Within r2SCAN, orthorhombic GaTbH2 (Cmcm) (remark: 4f moments left out) is found to have a total spin moment per formula unit of 0.00 μB.
Within r2SCAN+rVV10, trigonal Ca7Rb2 (P-3m1) is found to have a total spin moment per formula unit of 0.00 μB.